First-principles data

r2SCAN+rVV10 gives CsNi2AuSe4 (space group Cmmm) a conventional cell volume (16 atoms) of 443.7 Å³.

OFR2 gives MgAl2SnO6 (space group R3) a conventional cell volume (hexagonal axes, 30 atoms) of 291.9 Å³.

r²SCAN gives YZrMn4Ge4 (space group P4/mmm) a unit cell volume (Z = 1) of 172.2 Å³.

HSE06 gives AgNbN2 (space group R-3m) a volume of the unit cell (hexagonal axes) of 160.2 Å³ and a number of formula units Z of 3.

HSE12s gives Co2Cu3 (space group R-3m) a unit-cell volume (hexagonal axes) of 184.6 Å³, a number of atoms in the cell of 15 and a volume per atom of 12.31 Å³.

r²SCAN gives Mg3N2 (space group P-4m2) a unit cell volume (Z = 1) of 65.65 Å³.

r2SCAN+rVV10 gives RbBe2F5 (space group P321) a unit-cell volume (Z = 1) of 110.1 Å³ and a volume per atom of 13.76 Å³.

vdW-DF2 predicts that V2TiMoS8 (space group Pmm2) has a cell volume V (12 atoms) of 240.4 Å³ and a volume per atom of 20.03 Å³.

RPBE gives YSi2 (space group P6/mmm) a cell volume V (Z = 1) of 59.01 Å³.

r2SCAN+rVV10 gives plumboselite (Pb3SeO5) (space group Cmc21) a cell volume (36 atoms) of 641.3 Å³.

r2SCAN+D3(BJ) gives C20H16Br2 (space group P-1) a cell volume of 389.4 Å³, a number of formula units Z of 1 and a volume per atom of 10.25 Å³.

PBEsol predicts that Fe4CoPd5 (space group P4/mmm) has a unit-cell volume of 131.0 Å³ and a number of atoms in the cell of 10.

r²SCAN gives davemaoite (CaSiO3) (space group Pm-3m) a unit cell volume of 45.53 Å³, a number of formula units Z of 1 and a volume per atom of 9.107 Å³.

PBE gives HfTaNbTiO8 (space group Cmm2) a cell volume V of 287.8 Å³, a number of formula units Z of 2 and a volume per atom of 11.99 Å³.

MACE-MPA-0 (machine-learned potential) gives SrTiO3 (space group P4mm) a conventional cell volume of 61.73 Å³ and a number of formula units Z of 1.

PET-MAD-S 1.6 (machine-learned potential) gives InB3As2SbP (space group Pm) a unit cell volume of 151.8 Å³ and a number of formula units Z of 1.

r²SCAN gives LaAg2 (space group P6/mmm) a conventional cell volume (3 atoms) of 74.28 Å³.

MACE-MPA-0+D3(BJ) (machine-learned potential) gives NaLaHf2O6 (space group P4/mmm) a volume of the unit cell of 136.3 Å³ and a number of atoms in the cell of 10.

r2SCAN+SOC predicts that Li4IrAuIn2 (space group P-6m2) has a cell volume of 143.3 Å³ and a number of atoms in the cell of 8.

PBEsol predicts that Pt5Cu (space group P4/mmm) has a volume of the conventional unit cell (Z = 1) of 86.63 Å³.

r2SCAN+U+rVV10 predicts that Rb2LiCrBr6 (space group P-3m1) has a volume of the unit cell of 289.8 Å³ and a number of formula units Z of 1.

r²SCAN predicts that K3Mg2SbO6 (space group C2/m) has a unit cell volume of 312.5 Å³ and a number of formula units Z of 2.

PET-OMat-S (machine-learned potential) predicts that eta-Mn3N2 has a conventional cell volume (10 atoms) of 97.04 Å³.

r²SCAN predicts that ZrNbWN5 (space group Pnma) has a volume of the unit cell of 401.0 Å³, a number of atoms in the cell of 32 and a volume per atom of 12.53 Å³.